According to r2SCAN meta-GGA, AuRb<sub>2</sub>F<sub>4</sub> [P4/mmm, #123] has a principal EFG component V<sub>zz</sub> at the Rb site of 0.59 ×10²¹ V/m², a Rb quadrupolar coupling constant C<sub>Q</sub> (absolute value) of 1.91 MHz, a highest Rb NQR frequency of 0.977 MHz, a principal EFG component V<sub>zz</sub> at the F site of 13.4 ×10²¹ V/m² and a F quadrupolar asymmetry parameter η<sub>Q</sub> of 0.03.
At the r2SCAN meta-GGA level, Y4Ag3Ga [R-3m] shows a principal EFG component V<sub>zz</sub> at the Ga site of -0.57 ×10²¹ V/m², a Ga quadrupolar asymmetry parameter η<sub>Q</sub> of 0.00, a Ga quadrupolar coupling constant C<sub>Q</sub> (absolute value) of 2.38 MHz and a highest Ga NQR frequency of 1.19 MHz.
According to r2SCAN meta-GGA, Mg2Ir5SiB2 [P4/mbm] has a principal EFG component V<sub>zz</sub> at the B site of 0.17 ×10²¹ V/m².
At the r2SCAN meta-GGA level, V<sub>4</sub>Nb<sub>2</sub>Si<sub>3</sub>C<sub>3</sub> [C2/c, #15] shows a principal EFG component V<sub>zz</sub> at the Nb site of -2.11 ×10²¹ V/m², a Nb quadrupolar asymmetry parameter η<sub>Q</sub> of 0.40, a Nb quadrupolar coupling constant C<sub>Q</sub> (absolute value) of 16.4 MHz and a highest Nb NQR frequency of 2.69 MHz.
According to r2SCAN meta-GGA, A-type Lu<sub>2</sub>O<sub>3</sub> has a principal EFG component V<sub>zz</sub> at the Lu site of 19.2 ×10²¹ V/m², a Lu quadrupolar asymmetry parameter η<sub>Q</sub> of 0.00, a Lu quadrupolar coupling constant C<sub>Q</sub> (absolute value) of 1624 MHz and a highest Lu NQR frequency of 348 MHz.
According to r2SCAN meta-GGA, Au<sub>3</sub>AgBa<sub>4</sub> [Pmm2, #25] has a principal EFG component V<sub>zz</sub> at the Ag site of 5.62 ×10²¹ V/m² and an Ag quadrupolar asymmetry parameter η<sub>Q</sub> of 0.44.
At the r2SCAN meta-GGA level, Li5Cu(PO4)2 [Pm] shows a principal EFG component V<sub>zz</sub> at the Cu site of 4.76 ×10²¹ V/m², a Cu quadrupolar asymmetry parameter η<sub>Q</sub> of 0.74, a Cu quadrupolar coupling constant C<sub>Q</sub> (absolute value) of 25.3 MHz and a highest Cu NQR frequency of 13.8 MHz.
At the r²SCAN+U level, VO<sub>2</sub>Te [C2/m, #12] shows a principal EFG component V<sub>zz</sub> at the V site of -5.08 ×10²¹ V/m², a V quadrupolar asymmetry parameter η<sub>Q</sub> of 0.32, a V quadrupolar coupling constant C<sub>Q</sub> (absolute value) of 6.39 MHz, a highest V NQR frequency of 1.36 MHz, a principal EFG component V<sub>zz</sub> at the O site of 5.24 ×10²¹ V/m² and an O quadrupolar asymmetry parameter η<sub>Q</sub> of 0.03.